According to DFT-PBEsol, Ru (Fm-3m) has a volume of the conventional unit cell of 53.44 Å³ and a number of atoms in the cell of 4.

At the MACE-MPA-0 (machine-learned potential) level, Zn2CdMgO4 (Amm2) shows a volume of the conventional unit cell of 225.1 Å³ and a number of formula units Z of 2.

According to DFT-r2SCAN, tetragonal Ta5Si3 has a volume of the conventional unit cell of 504.3 Å³ and a number of atoms in the cell of 32.

At the DFT-PBE level, Li3Au (Fm-3m) shows a volume of the conventional unit cell (Z = 4) of 252.2 Å³.

According to DFT-r2SCAN, YB (Cmcm) has a volume of the conventional unit cell of 147.8 Å³, a number of atoms in the cell of 8 and a volume per atom of 18.47 Å³.

According to DFT (LDA), Be3MgO4 (Cm) has a volume of the conventional unit cell (16 atoms) of 126.5 Å³.

At the PET-OMat-S (machine-learned potential) level, Y2CoTiO6 (R-3) shows a volume of the conventional unit cell (hexagonal axes, Z = 3) of 357.3 Å³.

At the rev-vdW-DF2 level, MgO (Fm-3m) shows a volume of the conventional unit cell (Z = 4) of 75.76 Å³.

According to DFT-r2SCAN, TiW2Ir (P42/mmc) has a volume of the conventional unit cell of 123.7 Å³ and a number of formula units Z of 2.

According to SG4, AuPdCaP2 (I-4m2) has a volume of the conventional unit cell of 172.1 Å³, a number of formula units Z of 2 and a volume per atom of 17.21 Å³.

According to DFT-r2SCAN, Li5Cl4F (R-3m) has a volume of the conventional unit cell (hexagonal axes, 30 atoms) of 447.4 Å³.

According to DFT-r2SCAN, Mo5W4Al (P4/mmm) has a volume of the conventional unit cell (Z = 1) of 157.2 Å³.

At the DFT-r2SCAN level, BiSn4Ga2As (I-4) shows a volume of the conventional unit cell (16 atoms) of 503.2 Å³.

According to DFT-PBEsol, CdTe (C2) has a volume of the conventional unit cell (Z = 6) of 363.8 Å³.

At the MACE-MPA-0 (machine-learned potential) level, Cr2Ti2C3 (C2/m) shows a volume of the conventional unit cell of 143.4 Å³ and a number of formula units Z of 2.

According to MACE-MPA-0 (machine-learned potential), BiSbO4 (Cm) has a volume of the conventional unit cell of 188.0 Å³ and a number of atoms in the cell of 12.

According to DFT-PBEsol, Zr2Hf2N5H (C2) has a volume of the conventional unit cell of 227.8 Å³ and a number of atoms in the cell of 20.

At the r2SCAN+rVV10 level, BiPa2S6 (C2/m) shows a volume of the conventional unit cell of 423.0 Å³ and a number of atoms in the cell of 18.

According to r2SCAN+rVV10, HfLa2Te5 (Pnma) has a volume of the conventional unit cell (Z = 4) of 978.2 Å³ and a volume per atom of 30.57 Å³.

According to DFT-PBEsol, Sn2Si2Ge (Cm) has a volume of the conventional unit cell of 515.2 Å³, a number of formula units Z of 4 and a volume per atom of 25.76 Å³.

At the DFT-PBEsol level, Fe3Ta2Sc (P4/mmm) shows a volume of the conventional unit cell of 84.27 Å³ and a number of atoms in the cell of 6.

At the DFT-PBE level, LaCdAl (Imma) shows a volume of the conventional unit cell (12 atoms) of 293.2 Å³.

According to DFT-HSE06, AlCd2PN4 (Pmn2_1) has a volume of the conventional unit cell of 191.9 Å³ and a number of atoms in the cell of 16.

At the DFT-PBE level, FeNi3 (I4/mmm) shows a volume of the conventional unit cell (Z = 2) of 88.75 Å³.